crystal & space group & system & theory & remark & result \\
\hline
hexagonal BaAl$_2$O$_4$ & P6$_3$ & oxygen monovacancy, Wyckoff site 6c, atomic coordinates 0.18, 0.68, 0.74 & r²SCAN with HSE06 band edges & further charges may be stable & FWHM at room temperature of the luminescence from hole capture by a centre of charge 0 0.77 eV \\
pyrite PtN$_2$ & - & uniaxial strain ε = +0.75% along [001] & r2SCAN & - & frequency of the lowest Γ-point optical mode (negative values denote imaginary frequencies) 178.0 cm^-1; mean electronic dielectric constant ε$_∞$ 18.16; directionally averaged long-wavelength refractive index 4.261 \\
HfV$_3$P$_2$ & I4mm & - & PBEsol+DMFT & - & maximum long-time d-shell magnetic moment in the paramagnetic phase 0.563 μ_B; largest equal-time local magnetic moment of any d shell 1.971 μ_B; quasiparticle mass enhancement 1.324 \\
PdAg$_3$Zn$_4$ & P4/mmm & - & HSE06 & without LO-TO splitting & highest-frequency Γ mode without LO–TO splitting 176 cm^-1 \\